DFT results

Task: estimate the r2SCAN result for tetragonal PtCu<sub>4</sub> [I4/mmm].
Answer: unit cell volume (10 atoms) 122.5 Å³ and volume per atom 12.25 Å³

Q: What does PBEsol give for MgZn3Si4N8 [P1]?
A: The volume of the unit cell is 165.6 Å³, the number of formula units Z is 1 and the volume per atom is 10.35 Å³.

Task: estimate the r2SCAN result for tetragonal Cs<sub>3</sub>Ag<sub>2</sub>I [P4/mmm].
Answer: cell volume 276.3 Å³ and number of formula units Z 1

Q: What does r2SCAN give for RbAsF6 [R-3]?
A: The unit cell volume (hexagonal axes) is 362.4 Å³ and the number of atoms in the cell is 24.

Task: estimate the PET-OMAD-S (machine-learned potential) result for body-centered cubic V.
Answer: cell volume V (2 atoms) 25.88 Å³ and volume per atom 12.94 Å³

Task: estimate the r2SCAN+rVV10 result for orthorhombic Rb<sub>4</sub>CuO<sub>2</sub>I<sub>2</sub> [Ibam].
Answer: volume of the conventional unit cell (36 atoms) 1148 Å³ and volume per atom 31.89 Å³

Task: estimate the HSE06 result for MgAg2SnTe4 [Aem2].
Answer: unit cell volume 1080 Å³, number of atoms in the cell 32 and volume per atom 33.75 Å³

Q: What does PET-OMat-S (machine-learned potential) give for Li3InSc8Ni4 [I4/mmm]?
A: The cell volume V is 606.8 Å³, the number of atoms in the cell is 32 and the volume per atom is 18.96 Å³.

Q: What does MACE-MPA-0 (machine-learned potential) give for InGaAl2O6 [R3]?
A: The conventional cell volume (hexagonal axes, 30 atoms) is 299.2 Å³.

Task: estimate the GFN1-xTB (tight binding) result for hexagonal Nb<sub>2</sub>SSe<sub>3</sub> [P-6m2].
Answer: cell volume V 205.9 Å³, number of formula units Z 2 and volume per atom 17.16 Å³

Q: What does MACE-MPA-0 (machine-learned potential) give for hexagonal Mn<sub>2</sub>Pb [P6<sub>3</sub>/mmc]?
A: The unit cell volume is 109.3 Å³ and the number of atoms in the cell is 6.

Q: What does PET-OMat-S (machine-learned potential) give for orthorhombic Ag<sub>2</sub>GeTe<sub>3</sub> [Cmc2<sub>1</sub>]?
A: The unit cell volume (24 atoms) is 775.0 Å³.

Q: What does rev-vdW-DF2 give for MgLa3Y2 [P4/mmm]?
A: The unit-cell volume is 203.1 Å³, the number of formula units Z is 1 and the volume per atom is 33.85 Å³.

Task: estimate the SevenNet-l3i5 (machine-learned potential) result for K2TaNbO6 [C2].
Answer: unit cell volume 329.2 Å³ and number of formula units Z 2

Task: estimate the r2SCAN+rVV10 result for cubic TlSbO<sub>3</sub> [Fd-3m].
Answer: conventional cell volume 1182 Å³ and number of atoms in the cell 80

Task: estimate the PBE+U result for tetragonal Sr<sub>4</sub>Ti<sub>2</sub>MnO<sub>10</sub> [I4/mmm].
Answer: cell volume V (Z = 2) 435.2 Å³

Task: estimate the PBEsol result for monoclinic Mg<sub>2</sub>ZnAl<sub>2</sub>Si<sub>3</sub>N<sub>8</sub> [Pm].
Answer: volume of the conventional unit cell (16 atoms) 168.3 Å³ and volume per atom 10.52 Å³

Q: What does MACE-MPA-0 (machine-learned potential) give for rhombohedral B<sub>2</sub>NP [R3m]?
A: The unit cell volume (hexagonal axes, 12 atoms) is 107.9 Å³ and the volume per atom is 8.990 Å³.

Q: What does LDA give for Zn2HgTe3 [I212121]?
A: The cell volume V is 633.0 Å³, the number of formula units Z is 4 and the volume per atom is 26.38 Å³.

Q: What does r2SCAN give for hexagonal Mg<sub>2</sub>Rh<sub>12</sub>As<sub>7</sub> [P-6]?
A: The volume of the unit cell (Z = 1) is 321.1 Å³.

Q: What does r2SCAN give for tetragonal Ti<sub>3</sub>Te [I-4]?
A: The unit-cell volume is 587.8 Å³ and the number of formula units Z is 8.

Q: What does SOGGA11 give for trigonal Na<sub>3</sub>HF<sub>2</sub> [P-3m1]?
A: The unit cell volume is 93.32 Å³ and the number of atoms in the cell is 6.

Q: What does r2SCAN give for KNaTl2Cl8 [I-4]?
A: The unit cell volume (24 atoms) is 685.8 Å³.

Q: What does LDA give for MnP-type NiGe?
A: The cell volume V is 101.3 Å³ and the number of formula units Z is 4.